MACE-MPA-0 (machine-learned potential) run on LaYSc₂O₆ (space group I4̄2m) finished: unit cell volume (Z = 2) = 260.5 Å³, volume per atom = 13.02 Å³
RPBE run on K3YF6 (space group P21/c) finished: unit cell volume = 420.8 Å³, number of formula units Z = 2
PBEsol run on VNbSiN (space group R3m) finished: unit cell volume (hexagonal axes, 12 atoms) = 148.2 Å³
PBE+D3 run on InTe-II finished: unit cell volume = 242.8 Å³, number of formula units Z = 4
r2SCAN run on HfNb2H4 (space group I41/a) finished: unit cell volume = 268.8 Å³, number of formula units Z = 4, volume per atom = 9.600 Å³
PBEsol run on CoPtNi₂ (space group C2/m) finished: unit cell volume (8 atoms) = 94.02 Å³, volume per atom = 11.75 Å³
PBEsol run on LaAuO₂ (space group P6₃/mmc) finished: unit cell volume = 151.3 Å³, number of atoms in the cell = 8, volume per atom = 18.92 Å³
PBEsol run on FeCoNi2 (space group Pmm2) finished: unit cell volume = 128.0 Å³, number of atoms in the cell = 12
LDA run on alpha-MnSe (space group Fm3̄m) (remark: not the ground state) finished: unit cell volume (8 atoms) = 133.6 Å³, volume per atom = 16.70 Å³
r2SCAN+rVV10 run on Y₄MgSe₇ (space group Cm) finished: unit cell volume (24 atoms) = 597.6 Å³
PBE run on CaIrSi3 (space group I4mm) finished: unit cell volume = 176.5 Å³, number of formula units Z = 2
r2SCAN run on Cr₇Ge (space group P4/nmm) finished: unit cell volume (16 atoms) = 209.0 Å³